{"formula": "3C-SiC", "sg": "F-43m", "case": "Rh on Si's site", "xc": "DD-RSH-CAM", "remark": "further charges may be stable", "emission FWHM at 300 K for hole capture in charge state 0 [eV]": 0.38}
{"formula": "orthorhombic ZnSiN2", "sg": "Pna2_1, orthorhombic", "case": "substitutional Li on the Zn site", "xc": "r2SCAN with HSE06 band edges", "remark": "further charges may be stable", "emission bandwidth at 300 K for electron capture by a center of charge 0 [eV]": 0.59}
{"formula": "La4Al2O9", "sg": "P21/c", "case": "Co on Al's site, site 4e at 0.15 0.19 0.62", "xc": "r2SCAN with HSE06 band edges", "emission FWHM at 300 K for hole capture in charge state -1 [eV]": 0.70}
{"formula": "Ag2BeSiSe4", "sg": "I-4, tetragonal", "case": "Se antisite on the Si site", "xc": "r2SCAN with HSE06 band edges", "remark": "further charges may be stable", "emission FWHM at 300 K for hole capture in charge state -1 [eV]": 0.45}
{"formula": "BaCu2O2", "sg": "I4_1/amd, tetragonal", "case": "vacant O site", "xc": "r2SCAN with HSE06 band edges", "remark": "further charges may be stable", "emission bandwidth at 300 K for electron capture by a center of charge +1 [eV]": 0.36}
{"formula": "WMoTe2Se2", "sg": "P-6m2, hexagonal", "case": "vacant Se site", "xc": "r2SCAN+rVV10 with HSE06 band edges", "remark": "further charges may be stable", "emission FWHM at 300 K for hole capture in charge state -1 [eV]": 0.19}
{"formula": "Ba3InSe4Br", "sg": "I4/mcm, tetragonal", "case": "Se antisite on the Br site", "xc": "r2SCAN+rVV10 with HSE06 band edges", "emission bandwidth at 300 K for electron capture by a center of charge 0 [eV]": 0.42}
{"formula": "Hf7TiO16", "sg": "P1, triclinic", "case": "substitutional Al on the Hf site, 1a site at (0.01, 0.52, 0.06)", "xc": "r2SCAN with HSE06 band edges", "remark": "further charges may be stable", "emission bandwidth at 300 K for electron capture by a center of charge 0 [eV]": 0.71}
{"formula": "ZnGeAsP", "sg": "Cc", "case": "Eu on Zn's site", "xc": "r2SCAN with HSE06 band edges", "remark": "further charges may be stable", "emission bandwidth at 300 K for electron capture by a center of charge +1 [eV]": 0.19}
{"formula": "BaSi7N10", "sg": "Pc, monoclinic", "case": "substitutional O on the N site, 2a site at (0.22, 0.16, 0.34)", "xc": "r2SCAN with HSE06 band edges", "emission FWHM at 300 K for hole capture in charge state -1 [eV]": 0.82}
{"formula": "Mg5ZnO6", "sg": "C2/m, monoclinic", "case": "substitutional N on the O site, site multiplicity 4, Wyckoff letter i, coordinates 0.25, 0, 0.75", "xc": "r2SCAN with HSE06 band edges", "emission bandwidth at 300 K for electron capture by a center of charge 0 [eV]": 0.71}
{"formula": "Cu2Ga2TeS3", "sg": "C2", "case": "Tm on Cu's site", "xc": "r2SCAN with HSE06 band edges", "remark": "further charges may be stable", "emission FWHM at 300 K for hole capture in charge state +1 [eV]": 0.41}
{"formula": "SrCa3Hf4O12", "sg": "Pm, monoclinic", "case": "substitutional N on the O site, crystallographic site 2c, frac. coords. [0.69, 0.31, 0.66]", "xc": "r2SCAN with HSE06 band edges", "remark": "further charges may be stable", "emission bandwidth at 300 K for electron capture by a center of charge 0 [eV]": 0.69}
{"formula": "CaGa2O4", "sg": "Pna2_1, orthorhombic", "case": "substitutional Li on the Ca site, 4a site at (0.18, 0.49, 0.05)", "xc": "r2SCAN with HSE06 band edges", "emission bandwidth at 300 K for electron capture by a center of charge 0 [eV]": 0.75}
{"formula": "Sr4Bi2O", "sg": "I4/mmm", "case": "Bi vacancy", "xc": "r2SCAN+rVV10 with HSE06 band edges", "remark": "By its imaginary polar vibration the perfect crystal would distort at 0 K, and these numbers are for the undistorted form", "emission bandwidth at 300 K for electron capture by a center of charge +2 [eV]": 0.36}
{"formula": "MgO", "sg": "Fm-3m", "case": "interstitial Zn", "xc": "r2SCAN with HSE06 band edges", "remark": "further charges may be stable", "emission FWHM at 300 K for hole capture in charge state +1 [eV]": 0.75}
{"formula": "Li3P7", "sg": "P2_12_12_1, orthorhombic", "case": "vacant P site, 4a site at (0.03, 0.94, 0.57)", "xc": "r2SCAN with HSE06 band edges", "remark": "further charges may be stable", "emission FWHM at 300 K for hole capture in charge state 0 [eV]": 0.34}
{"formula": "chalcopyrite CuBSe2", "case": "B antisite on the Se site", "xc": "r2SCAN with HSE06 band edges", "remark": "further charges may be stable", "emission FWHM at 300 K for hole capture in charge state -2 [eV]": 0.44}
{"formula": "Y3TaO7", "sg": "C2221", "case": "Ti on Ta's site", "xc": "r2SCAN with HSE06 band edges", "remark": "further charges may be stable", "emission bandwidth at 300 K for electron capture by a center of charge 0 [eV]": 0.70}
{"formula": "Dy2O3", "sg": "Ia-3, cubic", "case": "substitutional B on the Dy site, 8a site at (0, 0, 0)", "xc": "r2SCAN with HSE06 band edges", "emission bandwidth at 300 K for electron capture by a center of charge +1 [eV]": 0.63}
{"formula": "Li8N2Se", "sg": "I4_1md, tetragonal", "case": "vacant N site", "xc": "r2SCAN with HSE06 band edges", "emission bandwidth at 300 K for electron capture by a center of charge +2 [eV]": 0.52}
{"formula": "HoCuS2", "sg": "Pnma, orthorhombic", "case": "substitutional F on the S site, crystallographic site 4c, frac. coords. [0.3, 0.25, 0.26]", "xc": "r2SCAN with HSE06 band edges", "emission FWHM at 300 K for hole capture in charge state -1 [eV]": 0.46}
{"formula": "Mg2ZnO3", "sg": "Cmc2_1, orthorhombic", "case": "vacant O site, 4a site at (0, 0.33, 0.89)", "xc": "r2SCAN with HSE06 band edges", "remark": "further charges may be stable", "emission FWHM at 300 K for hole capture in charge state 0 [eV]": 0.62}
{"formula": "Ca3AsCl3", "sg": "Pm-3m, cubic", "case": "Cl self-interstitial", "xc": "r2SCAN+rVV10 with HSE06 band edges", "remark": "further charges may be stable", "emission bandwidth at 300 K for electron capture by a center of charge 0 [eV]": 0.45}